Computed values

PBEsol+SOC run on murdochite-type Mg6MnO8 finished: net magnetization = 0.20 μB per atom
r²SCAN+rVV10 run on melt-quenched amorphous Hf–Zr–La–Nb–O (10.4 at.% Hf, 9.7 at.% Zr, 7 at.% La, 6.4 at.% Nb and 66.6 at.% O) (remark: a learned potential made the glass) finished: optical relative permittivity ε_opt = 4.47, static dielectric constant (electronic + ionic) = 23.5
r²SCAN+rVV10 run on Y4NiTeSe2 (P2/m) finished: volume = 24.9 Å³/atom
r²SCAN run on CeLuSe2 (R-3m) finished: formation energy per atom = -1.98 eV per atom
r²SCAN run on Co2Ir (C2/m) finished: per-atom electron population of the occupied Co(3d) states = 7.7, Co 3d-band center vs. EF (occupied states) = -2.85 eV, per-atom electron population of the occupied Ir(5d) states = 8.0, Ir 5d-band center vs. EF (occupied states) = -3.56 eV
r²SCAN+rVV10 run on NaTa2Te4 (C2/m) finished: color coordinate L* = 64, CIELAB a* (+ red, − green) = 3, CIE 1976 b* coordinate = -1, CIE 1976 a,b chroma = 3
r²SCAN+rVV10 run on (20-1)-oriented Tl2Cu2Hf3Se8 surface (C2/m), outermost layer Tl, subsurface Se, from the bulk band edges finished: CBM depth below vacuum = 3.76 eV
HSE run on Ga(IO3)3 (P63), oxygen self-interstitial finished: charge-state transition level (+2/+1) referenced to the VBM = 1.45 eV, charge-state transition level (+2/+1) under the CBM = 3.46 eV, charge-state transition level (+1/0) referenced to the VBM = 1.81 eV, charge-state transition level (+1/0) under the CBM = 3.09 eV, charge-state transition level (0/-2) referenced to the VBM = 2.59 eV, charge-state transition level (0/-2) under the CBM = 2.31 eV
r²SCAN with HSE06 band edges run on Zn8Se7S (F-43m), Al on Zn's site, site 16e at 0.13 0.13 0.13, in the growth that favours it most finished: defect formation energy with EF halfway between the VBM and CBM = -0.14 eV
r²SCAN+rVV10 run on Sr2NiGe (R3m) finished: abs(CQ) for Ge = 18.7 MHz, highest NQR transition frequency for Ge = 3.12 MHz
r²SCAN run on Li6Si2O7 (P-421m) finished: Pugh's ductility index (B/G) = 1.45, compressional wave velocity = 8.33 km s⁻¹, vt = 4.99 km s⁻¹, mean sound velocity vm = 5.52 km s⁻¹, Debye temperature = 775 K, minimum lattice thermal conductivity = 2.3 W/(m·K)
r²SCAN+rVV10 run on K2Cu2ThSe4 (C2/m) finished: n-type DOS effective mass = 1.1 mₑ, NC (300 K) = 2.9e+19 cm⁻³, energy distance from the lowest conduction band to the next = 0.90 eV, hole effective mass mh* = 0.99 mₑ, density-of-states mass md* for holes = 2.4 mₑ, Nv at 300 K = 9.3e+19 cm⁻³
anisotropic Eliashberg theory in r²SCAN run on La4Ge2Cl3 (P-3m1) finished: anisotropic Eliashberg Tc (r2SCAN) = 0.0 K
r²SCAN+rVV10 run on BaAu2GeSe2S2 (C2) finished: computed band gap Eg = 0.90 eV
LC-ωPBE run on CsRbHCl (R3m), +1.6% biaxial strain in the (0001) plane (remark: without LO-TO splitting) finished: top zone-centre optical mode = 541 1/cm
r²SCAN+rVV10 run on NbPd2Se3 (P21/m) finished: volume = 20.9 Å³/atom
r²SCAN run on ScRhIn4Ga (P4/mmm) finished: plasma frequency ωp = 4.91 eV, vF,rms = 7.49 ×10⁵ m/s, ρλ = 16.1 ×10⁻¹⁶ Ω m², lowest plasma frequency ωp = 4.12 eV, max. plasma freq. = 5.26 eV, ρ0λ along the best axis = 14.3 ×10⁻¹⁶ Ω m²
r²SCAN run on La3Al3Ge2 (Cmcm) finished: principal component of the electric field gradient at the germanium site = 5.63 ×10²¹ V/m², η of the EFG at Ge = 0.83, abs(CQ) for Ge = 26.7 MHz, highest NQR transition frequency for Ge = 4.19 MHz
r²SCAN run on ZnRh5S8 (F-43m) finished: energy above the convex hull = 62 meV/atom, cohesive energy (E_coh) = 4.35 eV per atom, calculated density = 5.69 g/cc
r²SCAN run on Ni5Te (P-62m) finished: elastic stiffness C11 = 280 GPa, elastic stiffness C12 = 159 GPa, elastic stiffness C13 = 121 GPa, elastic stiffness C33 = 272 GPa, elastic stiffness C44 = 53.8 GPa
r²SCAN run on Sr2Ga2S5 (Pbca), at 600 K finished: lattice contribution to the thermal conductivity = 0.91 W/(m·K), isotopically pure lattice thermal conductivity = 0.92 W/(m·K), phonon thermal conductivity for a grain size of 100 nm = 0.76 W/(m·K), phonon thermal diffusivity = 0.53 mm²/s, volumetric specific heat at constant volume = 1.71 MJ/(m³ K), anharmonic phonon line width in % of frequency (heat-capacity-weighted average) = 4.8
r²SCAN run on Sr3CaSn4O12 (Pm), at 600 K finished: wavenumber below which modes carry 50% of the heat in a polycrystal with 100 nm grains = 70 1/cm, wavenumber below which modes carry 90% of the heat in a polycrystal with 100 nm grains = 505 1/cm
r²SCAN run on BaOCl (C2/m) finished: formation energy per atom = -2.28 eV per atom
HSE run on VS3O9 (Cc) finished: ε∞ = 5.91, RI = 2.43, optical anisotropy Δn = 1.714, reflectance in the transparent region below the gap = 0.174, electronic part of the polarisability (αel) = 26.6 Å³ per formula unit